Simulation summary

When Mg8GaAl2 (space group Immm) is calculated with r2SCAN, the width of the photon-energy range with hyperbolic dispersion is 0.00 eV and the mean imaginary dielectric constant ε₂ due to interband transitions at wavelengths of 800 to 2500 nm is 48.

We ran r2SCAN on Sr3Rh7Zn2 (space group R-3m) and found that its width of the photon-energy range with hyperbolic dispersion is 0.00 eV and its mean imaginary dielectric constant ε₂ due to interband transitions at wavelengths of 800 to 2500 nm is 55.